Simulation summary

We ran r2SCAN shifted to the HSE06 gap on O7 Rb2 Se2 in C2/c and found that its direct absorption onset at α = 1 μm⁻¹ is 5.96 eV, its computed blueshift of the absorption onset from the bandgap is 0.59 eV, its direct absorption onset at α = 10 μm⁻¹ is 6.46 eV, its optical absorption coefficient for vertical transitions at a wavelength of 589 nm is 0.00 per μm and its ideal solar cell efficiency η (thickness L = 0.5 μm, direct absorption) is 0.0 %. We ran r2SCAN shifted to the HSE06 gap + SOC on Bi3Mg2Nb3O14 in R-3m and found that its direct absorption onset at α = 1 μm⁻¹ is 3.17 eV, its computed blueshift of the absorption onset from the bandgap is 0.28 eV, its direct absorption onset at α = 10 μm⁻¹ is 3.50 eV, its optical absorption coefficient for vertical transitions at a wavelength of 589 nm is 0.00 per μm and its ideal solar cell efficiency η (thickness L = 0.5 μm, direct absorption) is 3.1 %. When Ca2ZnGe2O7 in P-421m is calculated with r2SCAN shifted to the HSE06 gap, the direct absorption onset at α = 1 μm⁻¹ is 4.94 eV, the computed blueshift of the absorption onset from the bandgap is 0.03 eV, the direct absorption onset at α = 10 μm⁻¹ is 5.96 eV, the optical absorption coefficient for vertical transitions at a wavelength of 589 nm is 0.00 per μm and the ideal solar cell efficiency η (thickness L = 0.5 μm, direct absorption) is 0.0 %. We ran r2SCAN shifted to the HSE06 gap on Rb2PdPoO6 in P-3m1 and found that its direct absorption onset at α = 1 μm⁻¹ is 3.53 eV, its computed blueshift of the absorption onset from the bandgap is 0.35 eV, its direct absorption onset at α = 10 μm⁻¹ is 3.94 eV, its optical absorption coefficient for vertical transitions at a wavelength of 589 nm is 0.00 per μm and its ideal solar cell efficiency η (thickness L = 0.5 μm, direct absorption) is 1.2 %. When C14H12S6 in C2/c is calculated with r2SCAN+rVV10 shifted to the HSE06 gap, the direct absorption onset at α = 1 μm⁻¹ is 3.10 eV, the computed blueshift of the absorption onset from the bandgap is 0.13 eV, the direct absorption onset at α = 10 μm⁻¹ is 3.46 eV, the optical absorption coefficient for vertical transitions at a wavelength of 589 nm is 0.00 per μm and the ideal solar cell efficiency η (thickness L = 0.5 μm, direct absorption) is 3.7 %. We ran r2SCAN+rVV10 shifted to the HSE06 gap on C2 F6 O6 S2 Zn1 in R-3 and found that its direct absorption onset at α = 1 μm⁻¹ is 8.38 eV, its computed blueshift of the absorption onset from the bandgap is 0.24 eV, its direct absorption onset at α = 10 μm⁻¹ is 8.69 eV, its optical absorption coefficient for vertical transitions at a wavelength of 589 nm is 0.00 per μm and its ideal solar cell efficiency η (thickness L = 0.5 μm, direct absorption) is 0.0 %. When Cr2 O7 Si2 in C2/m is calculated with r2SCAN+U shifted to the HSE06 gap, the direct absorption onset at α = 1 μm⁻¹ is 4.75 eV, the computed blueshift of the absorption onset from the bandgap is 0.10 eV, the direct absorption onset at α = 10 μm⁻¹ is 4.92 eV, the optical absorption coefficient for vertical transitions at a wavelength of 589 nm is 0.00 per μm and the ideal solar cell efficiency η (thickness L = 0.5 μm, direct absorption) is 0.0 %. When RbAuCl2 in P63/mmc is calculated with r2SCAN+rVV10 shifted to the HSE06 gap, the direct absorption onset at α = 1 μm⁻¹ is 5.54 eV, the computed blueshift of the absorption onset from the bandgap is 0.55 eV, the direct absorption onset at α = 10 μm⁻¹ is 6.00 eV, the optical absorption coefficient for vertical transitions at a wavelength of 589 nm is 0.00 per μm and the ideal solar cell efficiency η (thickness L = 0.5 μm, direct absorption) is 0.0 %.